DFT results

crystal & symmetry & case & functional & result \\
\hline
trigonal Rb₂NpF₆ & P3̄1m, No. 162 & - & HSE06 & calculated E_gap 4.21 eV \\
Sr2MgZnP2F2 & P-4m2 & 1 + 1 superlattice & r²SCAN & E_form -2.22 eV atom⁻¹ \\